Q: What does DFT (r2SCAN) give for C14 Laves phase Tc2Sc (P63/mmc) (face: (1 1 0), rich: Tc)?
A: The surface formation energy of the most stable termination of the (110) facet at the upper limit of the technetium chemical potential is 2.05 J/m2.